First-principles data

1. Ca2PtSiI (R3m): r²SCAN volume of the conventional unit cell (hexagonal axes, 15 atoms) 393.8 Å³